* Bi$_{2}$Br$_{9}$CsRb$_{2}$ [P$\bar{3}$m1]: r2SCAN+rVV10 cell volume (14 atoms) 520.4 Å³
* CoCuIrTi [F$\bar{4}$3m]: GGA-PBEsol cell volume 204.4 Å³, number of atoms in the cell 16
* Ga$_{4}$La$_{2}$ScZr [P4/mmm]: GGA-PBEsol cell volume 173.0 Å³, number of formula units Z 1
* antiperovskite OSnSr$_{3}$: r²SCAN cell volume (Z = 1) 136.3 Å³, volume per atom 27.26 Å³
* CoIn$_{8}$Mg$_{2}$ [P4/mmm]: r²SCAN cell volume 249.9 Å³, number of atoms in the cell 11
* CdGaInO$_{4}$ [R3m]: MACE-MPA-0 (machine-learned potential) cell volume (hexagonal axes, 21 atoms) 279.4 Å³, volume per atom 13.31 Å³
* Ir2ZnGa [I4/mmm]: GGA-PBEsol cell volume 108.0 Å³, number of atoms in the cell 8
* GeMgO$_{3}$ [C2/m]: GGA-PBEsol cell volume (Z = 4) 217.5 Å³
* Na3As-type Na$_{3}$Sb: PBE+D3(BJ) cell volume 224.3 Å³, number of formula units Z 2
* VTaNbIr [F-43m]: GGA-PBEsol cell volume 244.6 Å³, number of atoms in the cell 16
* Be$_{2}$C$_{2}$W [P6$_{3}$/mmc]: r²SCAN cell volume (10 atoms) 80.70 Å³
* Ti2GeN [P63/mmc]: optB88-vdW cell volume 104.6 Å³, number of atoms in the cell 8, volume per atom 13.08 Å³
* Hf3TiN4 [Pm-3m]: GGA-PBEsol cell volume 88.15 Å³, number of formula units Z 1
* GeMgO$_{6}$Ti$_{2}$ [R3]: PBEsol+U cell volume (hexagonal axes) 328.6 Å³, number of formula units Z 3
* Cd$_{4}$S$_{4}$SeZn [Cm]: Stillinger-Weber (force field) cell volume (20 atoms) 486.9 Å³
* SrMg5P4 [P-3m1]: r²SCAN cell volume 212.9 Å³, number of atoms in the cell 10
* Co$_{2}$NiSi$_{5}$Ta [P3m1]: PET-OMat-S (machine-learned potential) cell volume 123.2 Å³, number of atoms in the cell 9
* Cs$_{3}$In$_{3}$P$_{2}$ [R$\bar{3}$m]: GGA-PBEsol cell volume (hexagonal axes, Z = 3) 766.5 Å³, volume per atom 31.94 Å³
* Be$_{4}$O$_{7}$Te [F$\bar{4}$3m]: MACE-MPA-0 (machine-learned potential) cell volume 449.7 Å³, number of atoms in the cell 48
* AsBiTe$_{3}$ [R3m]: r2SCAN+D4 cell volume (hexagonal axes, 15 atoms) 477.4 Å³, volume per atom 31.83 Å³
* SrFe12O19 [P63/mmc]: RPBE cell volume 715.5 Å³, number of formula units Z 2
* V3O5(OH) [Cm]: r²SCAN cell volume (20 atoms) 179.0 Å³
* MnRh$_{2}$Sc [Fm$\bar{3}$m]: r²SCAN cell volume 243.5 Å³, number of formula units Z 4
* YCoNiGe2 [I-4m2]: r²SCAN cell volume (Z = 2) 159.2 Å³
* Al$_{2}$MnRh [I4/mmm]: GGA-PBEsol cell volume 104.7 Å³, number of formula units Z 2, volume per atom 13.09 Å³
* Ge$_{2}$LiNb$_{2}$OZr$_{2}$ [P4/nmm]: GGA-PBEsol cell volume (Z = 2) 265.8 Å³
* AcPo [Pm$\bar{3}$m]: GGA-PBE cell volume (2 atoms) 72.50 Å³
* CaCo3As8O16 [P-4b2]: r2SCAN+U cell volume (Z = 2) 832.2 Å³
* MgLi2SiSSe3 [Cm]: SCAN+rVV10 cell volume (Z = 2) 353.5 Å³, volume per atom 22.09 Å³
* NdRh3Si2 [P6/mmm, no. 191]: r²SCAN cell volume 97.80 Å³, number of atoms in the cell 6, volume per atom 16.30 Å³
* Al$_{2}$C$_{2}$CrV$_{3}$ [P3m1]: PET-OMat-S (machine-learned potential) cell volume (8 atoms) 94.47 Å³, volume per atom 11.81 Å³
* Ag [Fm-3m]: r²SCAN cell volume 69.24 Å³, number of atoms in the cell 4